With r2SCAN+rVV10 with HSE06 band edges, we obtain for a Sr<sub>3</sub>Ti<sub>2</sub>O<sub>7</sub>(001) (I4/mmm)/MoS<sub>2</sub>(0001) (P6<sub>3</sub>/mmc) junction, lattice match 2 a valence offset (film less substrate) of 0.199 eV and a conduction offset (film less substrate) of 2.21 eV.
With r2SCAN+rVV10 with dielectric-dependent hybrid r2SCAN band edges, we obtain for P-4m2 AlInP2(112) [zincblende (110)] on I-42d CuInS2(110), fit 2 (remark: not checked against measurements) a valence offset (film less substrate) of -0.19 eV and a conduction offset (film less substrate) of 1.03 eV.
With r2SCAN+rVV10 with HSE06 band edges, we obtain for a HgCdTe<sub>2</sub>(100) (P-4m2) [zincblende (110)]/AgCd<sub>2</sub>GaS<sub>4</sub>(100) (Pmn2<sub>1</sub>) junction a valence offset (film less substrate) of 1.08 eV and a conduction offset (film less substrate) of -0.71 eV.
With r2SCAN+rVV10 with HSE06 band edges, we obtain for a Nd<sub>2</sub>O<sub>2</sub>Te(103) (I4/mmm)/Dy<sub>2</sub>O<sub>2</sub>Te(103) (I4/mmm) junction (remark: 4f levels left out) a valence offset (film less substrate) of -0.205 eV and a conduction offset (film less substrate) of 0.300 eV.
Calculations on a CdSnAs<sub>2</sub>(101) (I-42d)/AgGaTe<sub>2</sub>(101) (I-42d) junction, lattice match 2 with r2SCAN+rVV10 with dielectric-dependent hybrid r2SCAN band edges (remark: this method missed its lab check) yield a valence offset (film less substrate) of 0.28 eV and a conduction offset (film less substrate) of -0.68 eV.
With r2SCAN+rVV10 with HSE06 band edges, we obtain for a GaN(110) (F-43m)/MgB<sub>4</sub>(101) (Pnma) junction a valence offset (film less substrate) of -2.38 eV and a conduction offset (film less substrate) of -0.05 eV.
With r2SCAN+rVV10 with HSE06 band edges, we obtain for a Pb<sub>3</sub>O<sub>4</sub>(110) (Pbam)/BaZnOS(110) (Cmcm) junction a valence offset (film less substrate) of -0.42 eV and a conduction offset (film less substrate) of -2.06 eV.
With r2SCAN+rVV10 with HSE06 band edges, we obtain for a CaZrO<sub>3</sub>(001) (Pnma)/Si(100) (Fd-3m) junction, lattice match 3 a valence offset (film less substrate) of -4.13 eV and a conduction offset (film less substrate) of 0.386 eV.
With r2SCAN+rVV10 with HSE06 band edges, we obtain for a BiInO<sub>3</sub>(010) (Pna2<sub>1</sub>)/BaBiO<sub>3</sub>(111) (C2/m) junction, lattice match 2 a valence offset (film less substrate) of -0.774 eV and a conduction offset (film less substrate) of 2.48 eV.